Calculated properties

r²SCAN run on Nb2OsK3O9 (space group P-3m1) finished: cell volume (15 atoms) = 186.4 Å³
HSE run on CuAgZr2 (space group P4/mmm) finished: cell volume (4 atoms) = 74.22 Å³